DFT results

1. WBO3 [R-3c]: r²SCAN energy of formation -1.89 eV/atom
2. KTP-type RbSc(AsO4)F: HSE06 calculated least direct gap 6.31 eV, calculated band gap with spin-orbit coupling 6.28 eV